{"compound": "Ni(111) on TiSi2(111) (C49 structure)", "method": "r²SCAN+rVV10", "remark": "this method failed its lab check", "work of separation [J/m^2]": 3.91, "work of adhesion (capped at twice the metal surface energy) [J/m^2]": 3.91, "contact angle [°]": 54}
{"compound": "P42/mnm TaO2(100) on P-3m1 SiTe2(0001)", "method": "r²SCAN+rVV10", "work of separation [J/m^2]": 0.58, "shortest interatomic distance across the interface [angstrom]": 2.60, "contact potential V_c [eV]": -0.52}
{"compound": "Cmcm ScSi(111) on P-6m2 MoP(10-11)", "method": "r²SCAN+rVV10", "work of separation [J/m^2]": 3.26, "shortest interatomic distance across the interface [angstrom]": 2.37, "contact potential V_c [eV]": -0.28}
{"compound": "GdGaO3(100) [Pnma]/Lu2O3(110) [Ia-3] stack", "method": "r²SCAN+rVV10", "work of separation [J/m^2]": 1.90, "shortest interatomic distance across the interface [angstrom]": 2.18, "dipole potential step across the interface [eV]": 0.103}
{"compound": "KYS2(0001) [R-3m]/CeO2(111) [Fm-3m] stack", "method": "r²SCAN+rVV10", "work of separation [J/m^2]": 0.447, "shortest interatomic distance across the interface [angstrom]": 3.08, "dipole potential step across the interface [eV]": -3.00}
{"compound": "BeO(10-10) [P6_3mc]/AlN(10-10) [P6_3mc] stack", "method": "r²SCAN+rVV10", "work of separation [J/m^2]": 1.25, "shortest interatomic distance across the interface [angstrom]": 1.69, "dipole potential step across the interface [eV]": -0.20}
{"compound": "rock salt-structured BaO(001)–Ag(001) interface", "method": "r²SCAN+rVV10", "remark": "this method failed a lab check: a work of adhesion's change between two substrates", "work of separation [J/m^2]": 0.650, "work of adhesion (capped at twice the metal surface energy) [J/m^2]": 0.652, "contact angle [°]": 120}
{"compound": "P63/mmc Li3As(10-10) on P63/mmc WSe2(0001), fit 2", "method": "r²SCAN+rVV10", "work of separation [J/m^2]": 0.297, "shortest interatomic distance across the interface [angstrom]": 2.62, "dipole potential step across the interface [eV]": -0.828}
{"compound": "ThN(100) [Fm-3m]/SrGd2O4(001) [Pnma] stack", "method": "r²SCAN+rVV10", "remark": "this method failed a lab check: work of separation", "work of separation [J/m^2]": 1.00}
{"compound": "ZnSiN2(120) [Pna2_1]/LiNbO2(0001) [P6_3/mmc] stack", "method": "r²SCAN+rVV10", "work of separation [J/m^2]": 1.41, "shortest interatomic distance across the interface [angstrom]": 2.05, "dipole potential step across the interface [eV]": 2.03}
{"compound": "WSe2(0001) [P6_3/mmc]/K2SO4(100) [Pnma] stack", "method": "r²SCAN+rVV10", "work of separation [J/m^2]": 0.188, "shortest interatomic distance across the interface [angstrom]": 3.32, "dipole potential step across the interface [eV]": 0.288}
{"compound": "ZrSiSe(001) [P4/nmm]/ZrMo2(100) [Fd-3m] stack", "method": "r²SCAN+rVV10", "work of separation [J/m^2]": 1.90, "shortest interatomic distance across the interface [angstrom]": 2.44, "contact potential V_c [eV]": 1.07}
{"compound": "Pd(111) on Li2SiO3(100) (lithium metasilicate structure)", "method": "r²SCAN+rVV10", "remark": "this method failed a lab check: a work of adhesion's change between two substrates", "work of separation [J/m^2]": 0.67, "work of adhesion (capped at twice the metal surface energy) [J/m^2]": 0.67, "contact angle [°]": 130}
{"compound": "HfTe5(010) [Cmcm]/NiMnSb(111) [F-43m] stack", "method": "r²SCAN+rVV10", "work of separation [J/m^2]": 1.54, "shortest interatomic distance across the interface [angstrom]": 2.48, "contact potential V_c [eV]": 0.99}
{"compound": "TiPtSn(110) [F-43m]/Ca2Nb2O7(110) [Fd-3m] stack", "method": "r²SCAN+rVV10", "work of separation [J/m^2]": 0.86, "shortest interatomic distance across the interface [angstrom]": 1.86, "dipole potential step across the interface [eV]": 1.02}
{"compound": "Cu2ZnGeSe4(001) [I-42m]/Si(110) [Fd-3m] stack, fit 2", "method": "r²SCAN+rVV10", "work of separation [J/m^2]": 1.02, "shortest interatomic distance across the interface [angstrom]": 2.34, "dipole potential step across the interface [eV]": -0.389}
{"compound": "WSi2(001) [I4/mmm]/CaSO4(010) [Cmcm] stack", "method": "r²SCAN+rVV10", "remark": "this method failed a lab check: work of separation", "work of separation [J/m^2]": 0.42}
{"compound": "AlP(110) [F-43m]/Si(110) [Fd-3m] stack, fit 2", "method": "r²SCAN+rVV10", "work of separation [J/m^2]": 2.04, "shortest interatomic distance across the interface [angstrom]": 2.30, "potential energy step across the interfacial dipole layer [eV]": -0.35}
{"compound": "Na(110) [Im-3m]/RuB2(100) [Pmmn] stack, fit 3", "method": "r²SCAN+rVV10", "work of separation [J/m^2]": 1.79, "shortest interatomic distance across the interface [angstrom]": 2.76, "contact potential V_c [eV]": -2.18}
{"compound": "KrF2(112) [I4/mmm]/CaO2(001) [I4/mmm] stack", "method": "r²SCAN+rVV10", "work of separation [J/m^2]": 0.324, "shortest interatomic distance across the interface [angstrom]": 2.06, "dipole potential step across the interface [eV]": 2.02}
{"compound": "CaCN2(01-12) [R-3m]/PbTe(110) [Fm-3m] stack", "method": "r²SCAN+rVV10", "work of separation [J/m^2]": 0.42, "shortest interatomic distance across the interface [angstrom]": 2.60, "dipole potential step across the interface [eV]": -0.58}
{"compound": "I-42m Cu2CdGeTe4(110) on R-3m Bi2Se3(0001)", "method": "r²SCAN+rVV10", "work of separation [J/m^2]": 0.27, "shortest interatomic distance across the interface [angstrom]": 2.37}
{"compound": "I4/mmm TaNi2(001) on P42/mnm CrO2(100)", "method": "r²SCAN+rVV10", "work of separation [J/m^2]": 2.83, "shortest interatomic distance across the interface [angstrom]": 1.86, "contact potential V_c [eV]": -1.27}
{"compound": "P-3m1 MgO2H2(0001) on Fm-3m KBr(110)", "method": "r²SCAN+rVV10", "work of separation [J/m^2]": 0.364, "shortest interatomic distance across the interface [angstrom]": 2.36, "dipole potential step across the interface [eV]": -1.15}
{"compound": "Al(100) [Fm-3m]/In2O3(110) [Ia-3] stack", "method": "r²SCAN+rVV10", "remark": "this method failed a lab check: work of separation", "work of separation [J/m^2]": 2.17}
{"compound": "NiS(11-20) [R3m]/GeAsSe(001) [Pnna] stack", "method": "r²SCAN+rVV10", "remark": "this method failed a lab check: work of separation", "work of separation [J/m^2]": 0.26}
{"compound": "I-42m Cu2HgGeS4(001) on F-43m GaAs(100)", "method": "r²SCAN+rVV10", "work of separation [J/m^2]": 1.21, "shortest interatomic distance across the interface [angstrom]": 2.34, "dipole potential step across the interface [eV]": -0.46}
{"compound": "La(0001) [P6_3/mmc]/LiTaO3(11-20) [R3c] stack", "method": "r²SCAN+rVV10", "remark": "this method failed a lab check: work of separation", "work of separation [J/m^2]": 1.87}
{"compound": "TiO2-terminated cubic perovskite-structured BaTiO3(001)–Ta(110) interface", "method": "r²SCAN+rVV10", "remark": "this method failed a lab check: a work of adhesion's change between two substrates", "work of separation [J/m^2]": 3.36, "work of adhesion (capped at twice the metal surface energy) [J/m^2]": 3.36, "contact angle [°]": 79.9}
{"compound": "GeTe(100) [Fm-3m]/Ba3TiS5(001) [I4/mcm] stack", "method": "r²SCAN+rVV10", "work of separation [J/m^2]": 0.72, "shortest interatomic distance across the interface [angstrom]": 2.24, "dipole potential step across the interface [eV]": 1.62}
{"compound": "CaMg2As2(0001) [P-3m1]/CsH(100) [Fm-3m] stack", "method": "r²SCAN+rVV10", "work of separation [J/m^2]": 0.55, "shortest interatomic distance across the interface [angstrom]": 1.87, "dipole potential step across the interface [eV]": 2.36}
{"compound": "ScNiBi(110) [F-43m]/Sb2S3(100) [Pnma] stack", "method": "r²SCAN+rVV10", "work of separation [J/m^2]": 1.25, "shortest interatomic distance across the interface [angstrom]": 2.16, "dipole potential step across the interface [eV]": -0.77}